1. GaMg₂Li [No. 225]: HSE06 with spin–orbit coupling thermoelectric power of the undoped crystal at 300 K -4 μV/K, thermoelectric power of the undoped crystal at 600 K -5 μV/K, thermoelectric power of the undoped crystal at 900 K -6 μV/K
2. MoLa₂O₆ [No. 142], La vacancy: r2SCAN with HSE06 band edges ε(+3/+2) − Ev 0.49 eV, Ec − ε(+3/+2) 3.51 eV, ε(+2/+1) − Ev 1.18 eV, Ec − ε(+2/+1) 2.82 eV, ε(+1/0) − Ev 1.42 eV, Ec − ε(+1/0) 2.58 eV
3. Y5Mg13Cu5 [Cmcm], (001) surface, ending in Mg over Mg and Mg: r2SCAN workfunction 3.30 eV
4. CuCo₂ [No. 164]: r2SCAN real permittivity ε′ at 633 nm -12, imaginary part of the dielectric constant at a wavelength of 633 nm 19
5. SnBi₂Se₄ [No. 166]: r2SCAN and r2SCAN+rVV10 electronic contribution to the dielectric constant 18.9, ionic part of the relative permittivity 84.0, index of refraction (n) 4.35, n_max − n_min 0.852, normal-incidence reflectance below the band gap 0.392, αel 40.7 Å³ per formula unit
6. Sc8C3O [R-3m]: r2SCAN mean Bader atomic volume of scandium 13.7 Å3, mean Bader atomic volume of carbon 18.5 Å3, mean Bader atomic volume of oxygen 13.5 Å3
7. Au₂Na₄SbP [No. 38]: r2SCAN splitting of the top two valence bands 0.10 eV
8. RaMn₃P₃O₁₂ [No. 74]: r2SCAN+U atomic volume 13.1 Å3/atom
9. Rh₅NiMg₄ [No. 123]: r2SCAN total magnetic moment per atom 0.24 Bohr magnetons per atom
10. AlGaSeS₂ [No. 36]: HSE06+D3 calculated band gap 3.02 eV
11. SrNb₂O₆ (strontium metaniobate) [No. 14]: r2SCAN single-crystal elastic constant C44 72.8 GPa, single-crystal elastic constant C55 63.3 GPa, single-crystal elastic constant C66 81.0 GPa, single-crystal elastic constant C15 6.8 GPa, single-crystal elastic constant C25 -6.5 GPa, single-crystal elastic constant C35 -5.8 GPa
12. CdZnSe2 [P3m1], (10-12) surface, ending in half a plane of Se over CdSe, from the bulk band edges: r2SCAN+rVV10 surface ionization potential 6.16 eV
13. LaAs2 [P21/c], S on As's site, site 4e at 0.46 0.15 0.67, in the growth that favours it most: r2SCAN+rVV10 with HSE06 band edges (remark: further charges may be stable) defect formation energy E^f for a mid-gap Fermi level 0.98 eV
14. MgAl2O4 [Cmcm], (001) surface, ending in O over Al, from the bulk band edges: r2SCAN conduction band minimum below the vacuum level 1.30 eV
15. Sc₂OS [No. 194]: r2SCAN+rVV10 atomic volume 14.0 Å3/atom
16. La3YAu4 [P4/mmm]: r2SCAN bare intraband plasma frequency ħω_p 4.97 eV, minimum Drude plasma frequency over polarization directions 4.16 eV, lowest plasmon frequency 11.83 eV, −ε′/ε″ (633 nm) 0.31, opaque-surface solar absorptance α_sol 37 %, visible light transmission (VLT) through a 10 nm film 34 %
17. C₁₁H₁₁NOS₂ [No. 2]: r2SCAN+rVV10 me* (8° from a*) 1.7 m_0, electron effective mass at 2° from the b axis 5.3 m_0
18. MnGd₃B₇ [No. 63]: r2SCAN mean Bader atomic volume of gadolinium 15.7 Å3, mean Bader atomic volume of manganese 10.0 Å3, mean Bader atomic volume of boron 10.3 Å3
19. Zr₄LiS₇ [No. 164], (0001) surface: r2SCAN+rVV10 surface energy per unit area 0.17 J/m²
20. UO3 [P212121]: G0W0 with spin-orbit coupling calculated band gap 3.91 eV; vs lab value: UO3 (phase not stated): band gap 2.3 eV
21. GaAl₃Te₆ [No. 1]: r2SCAN average electron effective mass 0.32 m_0
22. A15 V3Sn [Pm-3n], +1% biaxial strain in the (001) plane, other dimensions held: PBEsol (remark: without LO-TO splitting) maximum zone-center phonon frequency (no LO-TO splitting) 256 cm^-1
23. AlTe [P-6m2]: r2SCAN+rVV10 energy above hull (E_hull) 2 meV atom⁻¹, E_coh 3.56 eV per atom, mass density 4.10 g/cc, spin-orbit-corrected formation energy per atom -0.431 eV per atom
24. Sc₂GeO₅ [No. 15]: HSE06 (remark: doubtful) hole conductivity effective mass (directional harmonic mean) 2.724 m_0
25. O₆₀In₄₀ glass, C atom occupying an O site, mean of the sampled sites, Fermi energy at the valence band edge, μC from graphite, other μ from molecular O₂: r2SCAN (remark: the same calculation in HSE06 failed its lab check; a learned potential made the glass; only 3 of 6 sites gave a value) formation energy of the 0 charge state 6.61 eV
26. Al₃GaN₄ [No. 6], Ga vacancy, at the chemical potential limit most favorable to the defect: r2SCAN with HSE06 band edges (remark: further charges may be stable) defect formation energy E^f for a mid-gap Fermi level 6.71 eV
27. MgNi2Sn2 [Pmmn], (100) surface, ending in MgNi2Sn2 over MgNi2Sn2: r2SCAN directionally averaged tensile surface stress 2.3 N/m
28. CaSrB₁₂ [No. 123]: r2SCAN spectral reflectance R(λ) at 450 nm 34 %, spectral reflectance R(λ) at 550 nm 30 %, spectral reflectance R(λ) at 633 nm 28 %, spectral reflectance R(λ) at 650 nm 28 %
29. NbON (niobium oxynitride) [No. 12]: r2SCAN minimum Nb–O interatomic distance 1.91 Å, minimum Nb–N interatomic distance 1.97 Å
30. Ta₂Zr₃Hf₃O₆N₂S₈ [No. 1], P atom occupying a S lattice site: the study of a defect (r2SCAN, against HSE06's band edges) defect formation energy for a midgap Fermi level, minimized over the allowed atomic chemical potentials 1.63 eV
31. MnPO₄ (manganic phosphate) [No. 15]: r2SCAN+U average electron effective mass 1.30 m_0
32. B1 cadmium selenide, +2.4% (110) biaxial strain, out-of-plane dimension fixed: vdW-DF-cx lowest Γ-point phonon frequency excluding acoustic modes (imaginary reported as negative) 69.56 cm^-1